DFT results

crystal	symmetry	case	functional	result	measured
Y-Ni-Ga compound Y2Ni15Ga2	R-3m	-	r2SCAN + SOC	magnetic anisotropy constant 0.18 MJ/m³; magnetic anisotropy energy 0.018 meV per magnetic atom; magnetic anisotropy field 1.6 T; magnetic hardness parameter 1.61; bound on the energy product 18 kJ/m³; spin magnetisation 0.30 T	-
Fm-3m CoO(100) on a Fm-3m MgO(100) substrate	-	-	r2SCAN+rVV10	work of separation 2.41 J/m²; shortest distance across 2.08 Å; interface dipole 0.777 eV	-
RuRh2Al8	Immm	-	DFT (r2SCAN)	nearest neighbours (Ru–Al) 2.54 Å; nearest neighbours (Rh–Al) 2.55 Å	-
strontium scandium aluminum oxide (Sr6Sc2Al4O15)	C2	-	DFT (r2SCAN)	highest polar longitudinal frequency 962 cm-1	-
LaAs2	P21/c	at 300 K	r2SCAN+rVV10	frequency below which heat is carried (50%) 48 cm-1; frequency below which heat is carried (90%) 110 cm-1	-
hexagonal gallium(III) sulfide	-	-	r2SCANh, of the electrons alone, at long wavelengths	birefringence 0.029; refractive index 2.287	Ga2S3 (β, monoclinic, Cc): size of the birefringence = 0.0239 (single crystal)
(NH4)2Ni(H2P2O7)2·2H2O	P-1	-	r2SCAN+U+rVV10	mean electron mass 43.00 electron masses	-
Ni-Ru compound NiRu3	C2/m	-	MACE-MPA-0 (machine-learned potential)	lowest optical phonon at the zone centre (negative if imaginary) 94.37 cm⁻¹	-
platinum chromium selenide (PtCrSe4)	C2/m	-	r2SCAN+rVV10	field gradient Vzz (Cr) 1.48 ×10²¹ V/m²; field gradient's asymmetry (Cr) 0.43; quadrupole coupling size (Cr) 5.37 MHz; highest NQR line (Cr) 2.77 MHz	-
Ba-Pd-In compound BaPd2In9	P6/mmm	-	DFT (r2SCAN)	plasma frequency 4.00 eV; rms Fermi velocity 6.47 ×10⁵ m/s; resistivity times mean free path 21.3 ×10⁻¹⁶ Ω m²; lowest plasma frequency 3.93 eV; highest plasma frequency 4.12 eV; resistivity times mean free path along best axis 18.9 ×10⁻¹⁶ Ω m²	-
Mg3CdS4	P-43m	-	r2SCAN+U, scaled to measurement	energy of Mn²⁺'s emission from r2SCAN+U 2.30 eV	-
Zr-Nb-Ga compound ZrNb2Ga	Cmcm	-	DFT (r2SCAN)	interband ε2 (0.5 eV) 90; interband ε2 (0.75 eV) 64; interband ε2 (1 eV) 43; interband ε2 (1.25 eV) 30; interband ε2 (1.5 eV) 29; interband ε2 (2 eV) 22	-